r²SCAN run on Ba₂Pt₄GaSb₃ (space group P4̄m2) finished: gallium 4p occupation number per atom = 2.2, barycentre of the filled part of the Ga 4p band referenced to the Fermi energy = -3.18 eV, antimony 5s occupation number per atom = 1.7, barycentre of the filled part of the Sb 5s band referenced to the Fermi energy = -9.95 eV, antimony 5p occupation number per atom = 3.6, barycentre of the filled part of the Sb 5p band referenced to the Fermi energy = -3.73 eV
r2SCAN+rVV10 run on C₂H₈N₄O₄Se (space group P1̄) finished: nitrogen 2p occupation number per atom = 4.1, occupied N 2p band centre relative to the VBM = -5.38 eV, selenium 4p occupation number per atom = 2.2, occupied Se 4p band centre relative to the VBM = -4.61 eV
r²SCAN run on β-Sn₂P₂O₇ (space group P1̄) finished: oxygen 2p occupation number per atom = 5.0, occupied O 2p band centre relative to the VBM = -4.17 eV
r²SCAN run on TiNi₆Pd (space group P4/mmm) finished: titanium 3d occupation number per atom = 2.9, barycentre of the filled part of the Ti 3d band referenced to the Fermi energy = -2.72 eV, nickel 3d occupation number per atom = 8.8, barycentre of the filled part of the Ni 3d band referenced to the Fermi energy = -2.03 eV, palladium 4d occupation number per atom = 9.4, barycentre of the filled part of the Pd 4d band referenced to the Fermi energy = -3.47 eV
r2SCAN+rVV10 run on ordered In₀.₅Ga₂.₅As₂ (space group R3m) finished: gallium 4p occupation number per atom = 1.9, arsenic 4s occupation number per atom = 1.4, barycentre of the filled part of the As 4s band referenced to the Fermi energy = -11.20 eV, arsenic 4p occupation number per atom = 3.6, barycentre of the filled part of the As 4p band referenced to the Fermi energy = -3.29 eV
r²SCAN run on Rb₂OsF₈ (space group Imm2) finished: rubidium 4p occupation number per atom = 6.0, occupied Rb 4p band centre relative to the VBM = -9.13 eV, osmium 5d occupation number per atom = 4.7, occupied Os 5d band centre relative to the VBM = -5.52 eV, fluorine 2p occupation number per atom = 5.5, occupied F 2p band centre relative to the VBM = -4.14 eV
r²SCAN run on Ru₂AuZn₉ (space group P4/mmm) finished: ruthenium 4d occupation number per atom = 8.1, barycentre of the filled part of the Ru 4d band referenced to the Fermi energy = -2.07 eV, gold 5d occupation number per atom = 9.8, barycentre of the filled part of the Au 5d band referenced to the Fermi energy = -5.36 eV, zinc 3d occupation number per atom = 10, barycentre of the filled part of the Zn 3d band referenced to the Fermi energy = -7.71 eV
r2SCAN+rVV10 run on Sb16S3 (space group R-3m) finished: antimony 5s occupation number per atom = 1.8, barycentre of the filled part of the Sb 5s band referenced to the Fermi energy = -9.38 eV, antimony 5p occupation number per atom = 3.1, barycentre of the filled part of the Sb 5p band referenced to the Fermi energy = -3.57 eV, sulfur 3p occupation number per atom = 4.6, barycentre of the filled part of the S 3p band referenced to the Fermi energy = -3.73 eV
r²SCAN run on TaNb₁₄Sn (space group P4/mmm) finished: tantalum 5d occupation number per atom = 3.9, barycentre of the filled part of the Ta 5d band referenced to the Fermi energy = -1.76 eV, niobium 4d occupation number per atom = 4.2, barycentre of the filled part of the Nb 4d band referenced to the Fermi energy = -1.73 eV, tin 5s occupation number per atom = 1.2, barycentre of the filled part of the Sn 5s band referenced to the Fermi energy = -8.53 eV
r2SCAN+U run on YbMnO3 (space group P63cm) finished: oxygen 2p occupation number per atom = 5.0, occupied O 2p band centre relative to the VBM = -2.91 eV
r2SCAN+rVV10 run on Cs4U(SCN)8 (space group P4/n) finished: carbon 2p occupation number per atom = 2.1, occupied C 2p band centre relative to the VBM = -4.98 eV, nitrogen 2p occupation number per atom = 3.6, occupied N 2p band centre relative to the VBM = -4.35 eV, sulfur 3p occupation number per atom = 4.3, occupied S 3p band centre relative to the VBM = -2.84 eV
r²SCAN run on Na5SrNbP4 (space group Cc) finished: niobium 4d occupation number per atom = 4.2, phosphorus 3p occupation number per atom = 4.4, occupied P 3p band centre relative to the VBM = -1.33 eV
r²SCAN run on Ba₂AgUO₆ (space group C2/m) finished: silver 4d occupation number per atom = 9.4, occupied Ag 4d band centre relative to the VBM = -3.33 eV, barium 5p occupation number per atom = 5.9, occupied Ba 5p band centre relative to the VBM = -11.61 eV, uranium 6d occupation number per atom = 1.8, occupied U 6d band centre relative to the VBM = -3.90 eV
r²SCAN run on GaPO₃Se (space group P1) finished: oxygen 2p occupation number per atom = 4.9, occupied O 2p band centre relative to the VBM = -4.12 eV, selenium 4p occupation number per atom = 4.4, occupied Se 4p band centre relative to the VBM = -1.46 eV
r²SCAN run on CaSiO₃ (space group P2₁/m) finished: silicon 3p occupation number per atom = 0.9, occupied Si 3p band centre relative to the VBM = -4.16 eV, oxygen 2p occupation number per atom = 5.2, occupied O 2p band centre relative to the VBM = -2.39 eV
r2SCAN+U run on MnGeO₃ (space group C2/c) finished: oxygen 2p occupation number per atom = 5.1, occupied O 2p band centre relative to the VBM = -4.24 eV
r²SCAN run on Sr₂Pd₅As₂ (space group P4/mmm) finished: palladium 4d occupation number per atom = 9.4, barycentre of the filled part of the Pd 4d band referenced to the Fermi energy = -2.88 eV, arsenic 4s occupation number per atom = 1.6, barycentre of the filled part of the As 4s band referenced to the Fermi energy = -11.62 eV, arsenic 4p occupation number per atom = 3.8, barycentre of the filled part of the As 4p band referenced to the Fermi energy = -3.72 eV
r²SCAN run on Ba₂Au₂In₃ (space group C2/m) finished: barium 5p occupation number per atom = 6.0, barycentre of the filled part of the Ba 5p band referenced to the Fermi energy = -14.08 eV, gold 5d occupation number per atom = 9.7, barycentre of the filled part of the Au 5d band referenced to the Fermi energy = -4.75 eV, indium 5s occupation number per atom = 1.4, barycentre of the filled part of the In 5s band referenced to the Fermi energy = -5.32 eV
r2SCAN+U run on K₂MgPuCl₆ (space group P2₁/c) finished: chlorine 3p occupation number per atom = 5.6, occupied Cl 3p band centre relative to the VBM = -5.77 eV
r²SCAN run on Hf₃Zr₄TiN₈ (space group R3̄m) finished: hafnium 5d occupation number per atom = 2.3, barycentre of the filled part of the Hf 5d band referenced to the Fermi energy = -4.93 eV, zirconium 4d occupation number per atom = 2.5, barycentre of the filled part of the Zr 4d band referenced to the Fermi energy = -4.22 eV, titanium 3d occupation number per atom = 2.5, barycentre of the filled part of the Ti 3d band referenced to the Fermi energy = -3.44 eV
r2SCAN+rVV10 run on La₆AuSe₅ (space group C2/m) finished: lanthanum 5d occupation number per atom = 2.2, barycentre of the filled part of the La 5d band referenced to the Fermi energy = -2.87 eV, lanthanum 4f occupation number per atom = 0.2, barycentre of the filled part of the La 4f band referenced to the Fermi energy = -2.62 eV, gold 5d occupation number per atom = 9.5, barycentre of the filled part of the Au 5d band referenced to the Fermi energy = -5.17 eV
r²SCAN run on EuPd3B (space group Pm-3m) finished: boron 2p occupation number per atom = 2.5, barycentre of the filled part of the B 2p band referenced to the Fermi energy = -4.18 eV
r²SCAN run on Cs₄Nb₃Si₄O₁₇ (space group C2/m) finished: cesium 5p occupation number per atom = 5.9, occupied Cs 5p band centre relative to the VBM = -9.70 eV, niobium 4d occupation number per atom = 2.6, occupied Nb 4d band centre relative to the VBM = -6.58 eV, silicon 3p occupation number per atom = 0.9, occupied Si 3p band centre relative to the VBM = -7.90 eV
r²SCAN run on Tl₂CaCdF₆ (space group P4/mmm) finished: thallium 6s occupation number per atom = 1.9, occupied Tl 6s band centre relative to the VBM = -2.11 eV, thallium 6p occupation number per atom = 0.4, occupied Tl 6p band centre relative to the VBM = -2.32 eV, cadmium 4d occupation number per atom = 9.9, occupied Cd 4d band centre relative to the VBM = -5.09 eV